Computed values

orthorhombic CaCo3 [Cmcm]; r2SCAN (remark: the magnetic order is undecided); highest magnetic moment on any atom: 1.98 Bohr magnetons; saturation magnetization: 0.00 T; magnitude of the spin polarization at the Fermi level: 0.00 %; energy of the lowest non-ferromagnetic order relative to the ferromagnetic state: -1 meV per magnetic atom